{"formula": "YFe2B2", "sg": "I4/mmm, no. 139", "xc": "r2SCAN", "bulk modulus [GPa]": 140}
{"formula": "sulvanite-type Cu3TaS4", "sg": "P-43m, no. 215", "case": "Cl on the S site (Cl_{S})", "xc": "HSE06", "(0/+1) level relative to the valence band maximum [eV]": 1.90, "(0/+1) level's depth below the conduction band minimum [eV]": 1.02, "(−1/0) level relative to the valence band maximum [eV]": 2.74, "(−1/0) level's depth below the conduction band minimum [eV]": 0.18}
{"formula": "Cs2HfO3", "sg": "Cmcm", "case": "temperature: 300", "xc": "Boltzmann equation in PET-MAD, on a structure that the potential relaxed and DFT didn't", "direction-averaged lattice thermal conductivity at 300 K from the phonon BTE with a machine-learning interatomic potential [W m-1 K-1]": 1.40, "lattice thermal conductivity along the most conductive direction at 300 K from the Boltzmann transport equation with a machine-learned potential [W m-1 K-1]": 2.66, "lowest directional lattice thermal conductivity at 300 K from the Boltzmann transport equation with a machine-learning interatomic potential [W m-1 K-1]": 0.74, "lattice thermal conductivity anisotropy ratio κ_max/κ_min at 300 K (BTE, machine-learned potential)": 3.59, "mean phonon thermal conductivity κph at 300 K for isotopically pure material (Boltzmann transport, machine-learned force field) [W m-1 K-1]": 1.41, "mean frequency-normalised phonon linewidth at 300 K from MLIP-based Boltzmann transport [%]": 5.00}
{"formula": "Pt3Cu2ZnH2", "sg": "P4/mmm, no. 123", "xc": "PBEsol", "magnetic moment per atom [μ_B/atom]": 0.00}
{"formula": "Bi3B5O12", "sg": "Pnma", "xc": "r2SCAN+rVV10 and r2SCAN", "Fröhlich coupling constant α for electrons": 4.33, "electron polaron binding energy [meV]": 236, "mean LO phonon frequency ωLO [meV]": 51}
{"formula": "Sr2Zn4GeSi3", "sg": "P-4m2, no. 115", "xc": "r2SCAN", "remark": "metallic, and in good metals electrons carry most of the heat", "ratio of bulk modulus to shear modulus": 1.84, "longitudinal sound velocity vL [km/s]": 4.88, "transverse speed of sound [km/s]": 2.74, "average sound velocity [km/s]": 3.05, "Debye characteristic temperature [K]": 338, "minimal lattice thermal conductivity (k_min) [W m-1 K-1]": 0.80}
{"formula": "Li3CaMnN3", "sg": "R-3, no. 148", "xc": "r2SCAN", "avg. spin mag. moment per Mn (own + induced) [μ_B]": 2.11}
{"formula": "TiNb5", "sg": "P-6m2, no. 187", "xc": "r2SCAN", "density of states within about 0.4 eV of the Fermi energy [states/eV per atom]": 1.090, "maximum zone-centre phonon frequency ω_max of the modelled cell [cm^-1]": 274.7}
{"formula": "Y2MnS4", "sg": "Fd-3m", "xc": "r2SCAN", "F_vib(50 K) [meV per atom]": 36, "F_vib(100 K) [meV per atom]": 33, "F_vib(200 K) [meV per atom]": 17, "F_vib(298 K) [meV per atom]": -10, "F_vib(600 K) [meV per atom]": -134, "F_vib(1000 K) [meV per atom]": -356}
{"formula": "TaMo2W3Al2", "sg": "C2, no. 5", "xc": "r2SCAN", "minimum first-shell distance around Mo [Å]": 2.495, "d_max from Mo to its first coordination shell [Å]": 3.079}
{"formula": "MgCd4S5", "sg": "I-4", "case": "Li on Mg's site, in the growth that favours it most", "xc": "r2SCAN+rVV10 with HSE06 band edges", "E_form at the VBM (q = +1) [eV]": 0.84, "E_form at the VBM (q = 0) [eV]": 1.21, "E_form at the VBM (q = -1) [eV]": 1.66}
{"formula": "Zr3Fe5Co3Al", "sg": "R3m, no. 160", "xc": "r2SCAN", "E_f [eV atom⁻¹]": -0.22}
{"formula": "In4Ga2AlAs7", "sg": "C2, no. 5", "case": "+1.6% biaxial strain in the (001) plane", "xc": "HSE06", "theoretical minimum direct band gap [eV]": 0.687, "E(ε) − E(0) [meV per atom]": 4.707, "direction-averaged in-plane stress σip (positive for tension) [GPa]": 1.657}
{"formula": "NiRhSn2", "sg": "Pnnm, no. 58", "xc": "r2SCAN", "bandwidth of hyperbolic dispersion [eV]": 0.00, "average interband ε₂ between 800 and 2500 nm": 30}
{"formula": "Ag2HgSiTe2Se2", "sg": "Fmm2", "xc": "r2SCAN+rVV10", "bulk modulus [GPa]": 49}
{"formula": "Ag6Mo10O33", "sg": "P-1", "case": "Nd-on-Ag substitution, site 2i at 0.16 0.48 0.21", "xc": "HSE06", "remark": "further charges may be stable; 4f levels left out", "(+1/+2) level relative to the valence band maximum [eV]": 2.29, "(+1/+2) level's depth below the conduction band minimum [eV]": 0.83}